Crystal & Space group & Case & Method & Remark & Result \\
\hline
Ag3 Cl6 I2 Pu1 & C2/m, no. 12 & - & r2SCAN+U & - & spontaneous magnetization 0.10 T; spin polarisation P(E$_F$) 44 % \\
Ca2 In8 Ir1 & P4/mmm, no. 123 & - & r2SCAN meta-GGA & - & ρλ along the worst axis 24.8 ×10⁻¹⁶ Ω m² \\
Mg6 N1 Zn2 & Fm-3m, no. 225 & - & DFT (PBEsol) & without LO-TO splitting & highest phonon wavenumber at q = 0 (without LO–TO splitting) 485 cm-1 \\
As1 Cu2 O4 & I4$_1$/amd, no. 141 & - & r2SCAN+U & - & O 2p PDOS per atom integrated over occupied states 5.0; occupied O 2p band centre relative to E$_F$ -5.23 eV \\
Mg2GaAs & Cm & - & r2SCAN meta-GGA & - & cell volume per atom 22 A^3/atom \\
potassium metagallate (KGaO$_2$) & P6$_3$/mmc, no. 194 & - & DFT-LDA & without LO-TO splitting & highest phonon wavenumber at q = 0 (without LO–TO splitting) 601 cm-1 \\
Sr2OsO5(OH) & P1 & - & r2SCAN meta-GGA & - & maximum sphere-projected spin moment 0.36 μ_B \\
β-Al2TiO5 & Cmcm & - & r2SCAN meta-GGA & - & temperature coefficient of the conduction band edge at 300 K (fixed lattice) -0.15 meV/K; fixed-lattice zero-point renormalisation of the conduction band edge -343 meV; fixed-lattice ΔE$_{CBM}$(300 K) -356 meV \\
calcium(111) (Fm-3m) on top of vanadium aluminum carbide (0001) (P6$_3$/mmc) & - & - & r2SCAN+rVV10 & - & ideal work of separation (W$_{sep}$) 2.31 J m⁻²; minimum interfacial distance 2.88 Å; Φ(Ca) − Φ(V$_2$AlC) -1.77 eV \\
amorphous hafnium titanate/silicon gate stack & - & - & r2SCAN meta-GGA & a learned potential made the glass; this method failed its lab check & density ρ of the insulating film 6.182 g/cc; high-frequency dielectric constant of the insulator 4.397 \\
(SnO$_2$)$_{0.71}$(In$_2$O$_3$)$_{0.29}$ glass & - & - & r2SCAN with HSE06's shift & a learned potential made the glass & refractive index n at λ = 633 nm 2.110 \\
HfTa3Cr8 & P3m1 & - & r2SCAN meta-GGA & - & B$_0$ 244 GPa \\
Na5 Pd2 Tl5 & C2/m, no. 12 & - & Meep, on r2SCAN & - & extinction ratio of the wire-grid polarizer at 365 nm 16.3 dB; wire-grid pass-axis transmission (365 nm) 61 % \\
rubidium manganese fluoride (100) (Pm-3m) on top of boron nitride (100) (F-43m) & - & - & r2SCAN+rVV10 & - & ideal work of separation (W$_{sep}$) 1.74 J m⁻²; minimum interfacial distance 1.39 Å; interface dipole -1.51 eV \\
Al4 Bi2 O9 & Pbam, no. 55 & point defect $\mathrm{Cr_{Al}}$ (4-fold site), 1 out of 8 & r2SCAN meta-GGA & - & energy of substitution 3.8 eV \\
Al1 Cs2 Mn1 S4 & Fddd, no. 70 & - & r2SCAN+rVV10 & - & effective mass of electrons 4.20 mₑ \\